First-principles data

Mg₃VCo₄ intermetallic (R3̄m) | SevenNet-0 (machine-learned potential) | c44 46.61 GPa | Voigt-Reuss-Hill Poisson ratio ν_VRH 0.347 | polycrystalline longitudinal sound velocity 6.133 km/s | transverse sound velocity v_t of the polycrystalline aggregate 2.968 km/s | Debye temperature derived from elastic moduli 419.9 K
Ga₄PAs₂Sb (R3m) | PET-OMat-S (machine-learned potential) | c44 32.01 GPa | Voigt-Reuss-Hill Poisson ratio ν_VRH 0.238 | calculated Vickers hardness (empirical relation) 5.331 GPa | polycrystalline longitudinal sound velocity 4.574 km/s | transverse sound velocity v_t of the polycrystalline aggregate 2.680 km/s | Debye temperature derived from elastic moduli 304.4 K
Hg4Be3Se2Te5 (R3m) | PET-OMat-S (machine-learned potential) | c44 18.32 GPa | Voigt-Reuss-Hill Poisson ratio ν_VRH 0.331 | polycrystalline longitudinal sound velocity 3.036 km/s | transverse sound velocity v_t of the polycrystalline aggregate 1.527 km/s | Debye temperature derived from elastic moduli 166.3 K
CuInSn intermetallic (F4̄3m) | LDA | c44 20.44 GPa | Voigt-Reuss-Hill Poisson ratio ν_VRH 0.358 | polycrystalline longitudinal sound velocity 3.709 km/s | transverse sound velocity v_t of the polycrystalline aggregate 1.745 km/s | Debye temperature derived from elastic moduli 213.5 K
ZnBi₂Te (zinc bismuth telluride) (R3m) | PBEsol+D3 | c44 13.54 GPa | Voigt-Reuss-Hill Poisson ratio ν_VRH 0.333
Nb₂MoPd intermetallic (P4/mmm) | PET-MAD-S 1.6 (machine-learned potential) | c44 60.31 GPa | Voigt-Reuss-Hill Poisson ratio ν_VRH 0.359 | polycrystalline longitudinal sound velocity 5.187 km/s | transverse sound velocity v_t of the polycrystalline aggregate 2.434 km/s | Debye temperature derived from elastic moduli 319.2 K
Y₂Hf₂Ni₃ intermetallic (R3̄m) | SevenNet-0 (machine-learned potential) | c44 27.03 GPa | Voigt-Reuss-Hill Poisson ratio ν_VRH 0.391 | polycrystalline longitudinal sound velocity 3.508 km/s | transverse sound velocity v_t of the polycrystalline aggregate 1.487 km/s | Debye temperature derived from elastic moduli 183.5 K
Al₂InNP₂ (P3m1) | PET-OMat-S (machine-learned potential) | c44 33.06 GPa | Voigt-Reuss-Hill Poisson ratio ν_VRH 0.336 | calculated Vickers hardness (empirical relation) 4.647 GPa | polycrystalline longitudinal sound velocity 5.886 km/s | transverse sound velocity v_t of the polycrystalline aggregate 2.926 km/s | Debye temperature derived from elastic moduli 367.4 K
Ba₂IrAl intermetallic (R3m) | MACE-MPA-0 (machine-learned potential) | c44 3.01 GPa | Voigt-Reuss-Hill Poisson ratio ν_VRH 0.311 | polycrystalline longitudinal sound velocity 2.155 km/s | transverse sound velocity v_t of the polycrystalline aggregate 1.129 km/s | Debye temperature derived from elastic moduli 110.5 K
Sr₃Sc₂O₆ (strontium scandium oxide) (I4/mmm) | rigid-ion Morse (force field) | c44 33.13 GPa | Voigt-Reuss-Hill Poisson ratio ν_VRH 0.312 | polycrystalline longitudinal sound velocity 6.157 km/s | transverse sound velocity v_t of the polycrystalline aggregate 3.220 km/s | Debye temperature derived from elastic moduli 430.5 K
CdPtNiPb intermetallic (F4̄3m) | LDA | c44 34.02 GPa | Voigt-Reuss-Hill Poisson ratio ν_VRH 0.436
Ni3Zn3Ga (R-3m) | MACE-MPA-0 (machine-learned potential) | c44 38.28 GPa | Voigt-Reuss-Hill Poisson ratio ν_VRH 0.334 | polycrystalline longitudinal sound velocity 4.804 km/s | transverse sound velocity v_t of the polycrystalline aggregate 2.398 km/s | Debye temperature derived from elastic moduli 336.5 K
Sr2Ge3Al5 (P-4m2) | PET-MAD-S 1.6 (machine-learned potential) | c44 28.25 GPa | Voigt-Reuss-Hill Poisson ratio ν_VRH 0.332 | polycrystalline longitudinal sound velocity 4.645 km/s | transverse sound velocity v_t of the polycrystalline aggregate 2.328 km/s | Debye temperature derived from elastic moduli 277.0 K